Calculated properties

We ran r2SCAN+SOC on Mn5NiS8 [#216] and found that its orbital moment of Ni for a-axis magnetisation is 0.083 Bohr magnetons.